DFT results

Formula & Space group & Method & Result \\
\hline
CoCr3(PO4)4 & Pm & r2SCAN+U & density of states effective mass for electrons 9.3 mₑ; effective density of states in the conduction band at room temperature 7.2e+20 cm^-3; energy separation to the next conduction band of the same spin 0.01 eV; energy of the opposite-spin conduction band minimum above the CBM 2.83 eV; effective mass of a hole (m*$_{h}$) 3.7 mₑ; valence-band density-of-states effective mass 3.4 mₑ \\
CsSmMo$_{2}$O$_{8}$ & P$\bar{3}$m1, no. 164 & r2SCAN meta-GGA & density of states effective mass for electrons 2.5 mₑ; effective density of states in the conduction band at room temperature 9.9e+19 cm^-3; energy offset of the second conduction band from the first 0.00 eV; effective mass of a hole (m*$_{h}$) 5.0 mₑ; valence-band density-of-states effective mass 12 mₑ; valence band effective density of states N$_{v}$ at room temperature 1.1e+21 cm^-3 \\